Computed values

compound	space group	method	plasma energy from the DMFT conductivity integrated up to 0.5 eV [eV]
FeCo3Ge	Cmcm	r²SCAN+DMFT at 600 K with a fixed double counting, paramagnetic, from the conductivity under 0.5 eV	3.99